Simulation summary

| compound | symmetry | theory | remark | result |
|---|---|---|---|---|
| Mg2GeO4 | Pnma | r²SCAN | - | rms displacement at 298 K (Mg, a) 0.077 Å; rms displacement at 298 K (Mg, b) 0.074 Å; rms displacement at 298 K (Mg, c) 0.072 Å; rms displacement at 298 K (Ge, a) 0.066 Å; rms displacement at 298 K (Ge, b) 0.066 Å; rms displacement at 298 K (Ge, c) 0.053 Å |
| ordered ZnI0.5Br2.5 | C2, #5 | r2SCANh | - | computed least direct gap 3.18 eV; computed band gap with spin-orbit coupling 2.93 eV; density 3.90 g/cm³; energy above competing phases 13 meV/atom |
| Pt2AgIn | P4/mmm, #123 | r²SCAN | - | formation energy -0.37 eV per atom |
| C11H16BrN | P21, #4 | r2SCAN+rVV10 | - | field gradient Vzz (N) -2.10 ×10²¹ V/m²; field gradient's asymmetry (N) 0.98; quadrupole coupling size (N) 1.04 MHz; highest NQR line (N) 1.03 MHz; field gradient Vzz (Br) 6.19 ×10²¹ V/m²; field gradient's asymmetry (Br) 0.23 |
| GdSc2Se4 | P2/m | r2SCAN+rVV10 | - | net magnetic moment 0.00 μB per atom |
| LaMnNi4 | Cmmm, #65 | r²SCAN | - | shear modulus 53.1 GPa; Young's modulus 140 GPa; Poisson ratio 0.32; density 8.03 g/cm³; hydrostatic bulk modulus 128 GPa; universal anisotropy index 0.35 |
| Sb/Ge(110) | - | r2SCAN with HSE06 band edges | - | electron barrier 0.509 eV; hole barrier 0.144 eV |
| C17H15NNiO5S | P-1, #2 | r2SCAN+rVV10 | - | electron density of states mass 18 m_e; effective density of conduction states at 300 K 1.9e+21 per cm³; distance to the next conduction band of its spin 1.01 eV; hole density of states mass 15 m_e; effective density of valence states at 300 K 1.5e+21 per cm³; distance to the next valence band of its spin 0.12 eV |
| SrHg(110) contact on Ca3PN(110) | - | r2SCAN+rVV10 with HSE06 band edges | this method failed a lab check: a barrier's change between two metals on one substrate | electron barrier 0.56 eV; hole barrier 1.06 eV |
| CrWN2 | Amm2 | HSE | - | computed least direct gap 0.06 eV |
| Cs2(H3PO4)(SeO4) | P21/c | r²SCAN | - | energy above hull 0.0 meV/atom; cohesive energy 4.08 eV/atom; density 3.42 g/cm³ |
| W(110)/1L MoS2 contact | - | r2SCAN+rVV10 | the sheet didn't stay whole | unrelaxed work of separation 1.92 J/m²; spacing 2.22 Å; work function of the contact 4.90 eV; change of vacuum level on adding the sheet 0.0468 eV |
| Ba2ZnAsBi | Cmc21, #36 | r²SCAN | doubtful: it includes the strain energy of another functional's geometry | formation energy -0.98 eV per atom |
| ordered GaSb0.25P0.75 | P-43m, #215 | HSE | - | net magnetic moment 0.00 μB per atom |
| Ag2ZnGeTe4 | I-4 | GGA-PBEsol | - | volume 29.6 Å³ per atom |
| Au3Sn2Sb2 | C2/m | r2SCAN+rVV10 | - | interband ε2 (3 eV) 10; interband ε2 (5 eV) 4.7 |